First-principles data

formula; functional; remark; electron barrier [eV]; hole barrier [eV]
Pt (100) deposited on RbF (100); r²SCAN+rVV10 with HSE06 band edges; this method failed a lab check: a barrier's change between two metals on one substrate; 5.38; 2.36